Computed values

Q: What does r2SCAN+rVV10 give for Sn-119 Moessbauer spectrometry of C4H10O2SSn [Pnma]?
A: The isomer shift (IS) at the Sn site relative to CaSnO3 or SnO2 is 1.37 mm/s, the Sn quadrupole splitting is 3.65 mm/s, the tin electric field gradient (Vzz) is -39.7 ×10²¹ V/m² and the ηQ(Sn) is 0.84.